Fe3B4 (Immm) by r2SCAN -> density ρ 6.46 g/cm3, formation energy ΔE_cp relative to the most competing phases 72 meV atom⁻¹, cohesion energy 5.69 eV per atom, total DOS at the Fermi energy 0.26 per eV per atom
WMn2Ga (Fm-3m) by PBEsol -> atomic volume 12.4 Å3/atom
AgSiBO4 (I-4) by r2SCAN -> shortest B–O distance 1.47 Å, shortest Si–O distance 1.63 Å, shortest Ag–O distance 2.38 Å
ordered CdTe0.2S0.8 (R3m) by r2SCAN+rVV10 -> formation energy from the elements -0.70 eV per atom
Mg3PuZr2N6 (C2/m) by HSE06 -> calculated energy gap 1.75 eV
C14H12BBrN2O2 (C2/m) by r2SCAN+rVV10 -> average atomic basin volume of carbon from Bader analysis 10.7 Å^3, average atomic basin volume of hydrogen from Bader analysis 5.8 Å^3, average atomic basin volume of boron from Bader analysis 2.2 Å^3, average atomic basin volume of oxygen from Bader analysis 19.0 Å^3, average atomic basin volume of nitrogen from Bader analysis 14.2 Å^3, average atomic basin volume of bromine from Bader analysis 35.6 Å^3
Cu2CdSnTe3S (Cm), point defect Sb_Sn by r2SCAN+rVV10 with HSE06 band edges -> ZPL position for hole capture by a center of charge 0 0.39 eV, d_FC (hole capture, initial charge state 0) 0.12 eV, avg. phonon energy (h⁺ capture at q = 0) 19 meV, lower bound on the HR factor for hole capture at charge 0 6.4, classical activation barrier to radiationless hole capture at a centre of charge 0 0.15 eV, emission maximum assuming radiative hole capture by a center of charge 0 0.27 eV
YZr2Ni9 (P4/mmm) by r2SCAN -> unscreened free-carrier plasma energy ħω_p 3.36 eV, minimum unscreened plasma energy over polarizations 3.17 eV, lowest volume plasmon energy E_p 9.86 eV, fraction of incident sunlight absorbed by an opaque specimen 42 %, T_vis of a 10 nm film 11 %, width of the hyperbolic frequency range 0.00 eV
ordered K0.25Li0.75HSe (P2) by r2SCAN -> formation energy from the elements -0.72 eV per atom
Mg4RhPd2 (Cmmm) by r2SCAN -> electric field gradient V_zz at Rh 4.43 ×10²¹ V/m², Rh quadrupolar asymmetry parameter η_Q 0.49, electric field gradient V_zz at Pd 2.65 ×10²¹ V/m², Pd quadrupolar asymmetry parameter η_Q 0.28, Pd quadrupolar coupling magnitude 42.3 MHz, highest ν_NQR(Pd) 12.5 MHz
Zn2Ge2As3P (C2) by r2SCAN -> elastic constant C46 0.4 GPa
YAlWO6 (P-31c), calculated at 300 K by r2SCAN -> cubic-to-harmonic force ratio in percent at classical thermal displacements 14, % of heat-carrying phonon scattering from 4ph processes 3, percent of lattice heat conduction due to interband phonon tunneling 6